Calculated properties

CsNa2Pb2Br7 in I4/mmm was studied in r2SCAN+rVV10, where its electric field gradient (EFG) Vzz at cesium nuclei equals -1.01 ×10²¹ V/m², its asymmetry parameter η of the Cs EFG tensor equals 0.00, its abs(CQ) for Cs equals 0.084 MHz, its highest Cs NQR frequency equals 0.018 MHz, its electric field gradient (EFG) Vzz at sodium nuclei equals 0.027 ×10²¹ V/m² and its asymmetry parameter η of the Na EFG tensor equals 0.00.
Within r2SCAN+rVV10, Co2TaTe6 in C2/m is found to have an abs(CQ) for Ta of 1606 MHz and a highest Ta NQR frequency of 344 MHz.
LaRhC2 in Amm2 was studied in r2SCAN, where its ε2^inter(3 eV) equals 12 and its ε2^inter(5 eV) equals 6.3.
Ti5V7 in P-3m1 was studied in r2SCAN, where its average Bader volume per Ti atom equals 12.9 Å3 and its average Bader volume per V atom equals 17.2 Å3.
a BiFeMoSbO7(110) slab in Cc was studied in r2SCAN+rVV10, where its surface energy equals 0.71 J/m2.
Y2BiF11 in Ibam was studied in r2SCAN, where its average Bader volume per Y atom equals 12.4 Å3, its average Bader volume per Bi atom equals 10.8 Å3 and its average Bader volume per F atom equals 14.9 Å3.
Within PBEsol, YAlCO in R-3m is found to have a heat of formation of -1.70 eV atom⁻¹.
Within r2SCAN, Ca2MnIr2 in C2/c is found to have an electric field gradient (EFG) Vzz at calcium nuclei of 3.55 ×10²¹ V/m², an asymmetry parameter η of the Ca EFG tensor of 0.74, an abs(CQ) for Ca of 3.50 MHz, a highest Ca NQR frequency of 0.706 MHz, an electric field gradient (EFG) Vzz at manganese nuclei of -6.33 ×10²¹ V/m² and an asymmetry parameter η of the Mn EFG tensor of 0.42.
The (101) surface of Nb4NiSi in P4/mcc (ending in 2 Nb over NiSi) was studied in r2SCAN, where its surface energy equals 2.58 J/m2.
Holes in CaSnO3 in Pnma was studied in r2SCAN with spin–orbit coupling, where its S at carrier concentration 1e+18 cm⁻³ and T = 600 K equals 823 μV K⁻¹, its S at carrier concentration 1e+19 cm⁻³ and T = 600 K equals 625 μV K⁻¹, its S at carrier concentration 1e+20 cm⁻³ and T = 600 K equals 427 μV K⁻¹ and its S at carrier concentration 1e+21 cm⁻³ and T = 600 K equals 235 μV K⁻¹.
LiHoO2 in P21/c was studied in r2SCAN (remark: 4f levels left out), where its E_above_hull equals 13 meV/atom and its density equals 6.67 g/cm^3.
ScZr12In3 in P4/mmm was studied in r2SCAN, where its incompressibility equals 94 GPa.
YAu2Ge2 in I4/mmm was studied in r2SCAN, where its asymmetry parameter η of the Y EFG tensor equals 0.00, its electric field gradient (EFG) Vzz at germanium nuclei equals 2.56 ×10²¹ V/m², its asymmetry parameter η of the Ge EFG tensor equals 0.00, its abs(CQ) for Ge equals 12.1 MHz and its highest Ge NQR frequency equals 2.02 MHz.
Ta4NbW in C2/m (-1.6% (010) biaxial strain) was studied in PBEsol (remark: without LO-TO splitting), where its maximum zone-center phonon frequency (no LO-TO splitting) equals 217 cm^-1.
Rb2TlInTe2 in Pm was studied in DD-r2SCANH, where its calculated band gap Eg equals 1.91 eV.
Within r2SCAN, Hf3Zr3AlSb2 in P-62m is found to have an ε2^inter(0.5 eV) of 30, an ε2^inter(0.75 eV) of 35, an ε2^inter(1 eV) of 33, an ε2^inter(1.25 eV) of 31, an ε2^inter(1.5 eV) of 29 and an ε2^inter(2 eV) of 22.
Within r2SCAN with HSE06 band edges, a Dy atom occupying an Y lattice site (Dy_Y) in yttrium metaborate in Ibam (in the growth regime where the defect forms most readily) is found to have a formation energy E_f of the defect with charge 0 for a Fermi level at the top of the valence band of 0.31 eV.
Within r2SCAN, In2Al2BP5 in Cm (-1.2% (010) biaxial strain) is found to have a V/N of 20.0 Å^3/atom.
Within r2SCAN, Au4Al5 in P-1 is found to have a V/N of 16.4 Å^3/atom.
GaAl2P3 in Cc was studied in r2SCAN with spin–orbit coupling, where its undoped thermopower S at 900 K with relaxation time inversely proportional to the DOS equals -672 μV K⁻¹.
As measured, S (orthorhombic, Fddd) has a band gap of 2.6 eV. gamma-sulfur was studied in HSE06, where its calculated band gap Eg equals 3.11 eV.
Within r2SCAN, MgGa2GeN4 in I-42m (at 300 K) is found to have a lattice heat conductivity of 89 W/(m·K), a kL (no isotope scattering) of 97 W/(m·K), a lattice thermal conductivity κL for 100 nm grains of 26 W/(m·K), a phonon thermal diffusivity Dph of 36 mm²/s, a constant-volume heat capacity of 2.49 MJ/(m³ K) and a specific-heat-weighted anharmonic phonon linewidth in percent of frequency of 0.41.
BaLa2PtO5 in P4/mbm (temp. 600 K) was studied in r2SCAN, where its lattice heat conductivity equals 1.6 W/(m·K), its kL (no isotope scattering) equals 1.6 W/(m·K), its lattice thermal conductivity κL for 100 nm grains equals 1.5 W/(m·K), its phonon thermal diffusivity Dph equals 0.63 mm²/s, its constant-volume heat capacity equals 2.51 MJ/(m³ K) and its specific-heat-weighted anharmonic phonon linewidth in percent of frequency equals 7.0.
Ag3AuCu2Sn2 in Amm2 was studied in PBEsol, where its resistivity ρ at 300 K equals 14.1 μΩ-cm.